Computed values

r²SCAN gives Ag3AlF6 (C2/m, No. 12) an elastic constant (C44) of 5.0 GPa, an elastic constant (C55) of 31.2 GPa, an elastic constant (C66) of 18.4 GPa, an elastic constant (C15) of -22.9 GPa, an elastic constant (C25) of -10.3 GPa and an elastic constant (C35) of -15.4 GPa.

r²SCAN predicts that Cs3KCd2F9 (P-3m1) has an elastic constant (C11) of 68.1 GPa, an elastic constant (C12) of 30.4 GPa, an elastic constant (C13) of 33.8 GPa, an elastic constant (C33) of 62.6 GPa, an elastic constant (C44) of 23.2 GPa and an elastic constant (C14) of -5.5 GPa.

r²SCAN predicts that AlRuO4 (P21/c) has an elastic constant (C46) of -34.3 GPa.

r2SCAN+rVV10 predicts that Ga2Te5 (Cc, No. 9) has an elastic constant (C11) of 68.8 GPa, an elastic constant (C12) of 16.2 GPa, an elastic constant (C13) of 10.2 GPa, an elastic constant (C22) of 32.4 GPa, an elastic constant (C23) of 8.5 GPa and an elastic constant (C33) of 28.4 GPa.

r²SCAN predicts that Zr3Fe8Zn (R3m) has an elastic constant (C11) of 232 GPa, an elastic constant (C12) of 81.9 GPa, an elastic constant (C13) of 74.0 GPa, an elastic constant (C33) of 242 GPa, an elastic constant (C44) of 58.5 GPa and an elastic constant (C14) of -17.7 GPa.

r²SCAN gives SrTi2F10 (C2/c, No. 15) an elastic constant (C46) of -5.2 GPa.

r2SCAN+rVV10 predicts that C19H24N4O2 (P1, No. 1) has an elastic constant (C11) of 38.0 GPa, an elastic constant (C12) of 5.6 GPa, an elastic constant (C13) of 8.3 GPa, an elastic constant (C22) of 18.7 GPa, an elastic constant (C23) of 8.7 GPa and an elastic constant (C33) of 25.9 GPa.

r²SCAN predicts that Gd2Cr2C3 (C2/m) has an elastic constant (C44) of 49.2 GPa, an elastic constant (C55) of 82.1 GPa, an elastic constant (C66) of 89.6 GPa, an elastic constant (C15) of -29.9 GPa, an elastic constant (C25) of 11.3 GPa and an elastic constant (C35) of 24.3 GPa.

r2SCAN+rVV10 gives CClF3 (Cmc21, No. 36) an elastic constant (C44) of 5.0 GPa, an elastic constant (C55) of 7.3 GPa and an elastic constant (C66) of 1.6 GPa.

r²SCAN gives CaSnGeO5 (C2/c, No. 15) (remark: elastically unstable) an elastic constant (C46) of 44.9 GPa.

r²SCAN predicts that coesite (SiO2) (C2/c) has an elastic constant (C11) of 161 GPa, an elastic constant (C12) of 61.2 GPa, an elastic constant (C13) of 81.6 GPa, an elastic constant (C22) of 224 GPa, an elastic constant (C23) of 43.4 GPa and an elastic constant (C33) of 226 GPa.

r²SCAN gives Lu3TaO7 (C2221, No. 20) an elastic constant (C44) of 104 GPa, an elastic constant (C55) of 105 GPa and an elastic constant (C66) of 76.7 GPa.